Calculations on TaV$_4$Ru$_3$ [Im$\bar{3}$m, #229] with r²SCAN+rVV10 yield a highest ⁵¹V NQR frequency of 0.31 MHz.